First-principles data

Formula & Space group & Method & Result \\
\hline
Pd$_{2}$Mg$_{2}$Sr & I4/mmm & r2SCAN & imaginary part of the dielectric constant due to interband transitions at 3 eV 6.8; imaginary part of the dielectric constant due to interband transitions at 5 eV 2.5 \\
Zn$_{2}$AgMgSr & Imm2 & r2SCAN & imaginary part of the dielectric constant due to interband transitions at 0.5 eV 75; imaginary part of the dielectric constant due to interband transitions at 0.75 eV 43; imaginary part of the dielectric constant due to interband transitions at 1 eV 27; imaginary part of the dielectric constant due to interband transitions at 1.25 eV 23; imaginary part of the dielectric constant due to interband transitions at 1.5 eV 23; imaginary part of the dielectric constant due to interband transitions at 2 eV 5.6 \\
Al$_{2}$Zn$_{2}$ScLa & P$\bar{3}$m1 & r2SCAN & imaginary part of the dielectric constant due to interband transitions at 3 eV 14; imaginary part of the dielectric constant due to interband transitions at 5 eV 9.2 \\
Y$_{8}$C$_{3}$OS$_{3}$ & R$\bar{3}$m & r2SCAN & imaginary part of the dielectric constant due to interband transitions at 0.5 eV 31; imaginary part of the dielectric constant due to interband transitions at 0.75 eV 18; imaginary part of the dielectric constant due to interband transitions at 1 eV 6.9; imaginary part of the dielectric constant due to interband transitions at 1.25 eV 5.1; imaginary part of the dielectric constant due to interband transitions at 1.5 eV 3.7; imaginary part of the dielectric constant due to interband transitions at 2 eV 6.4 \\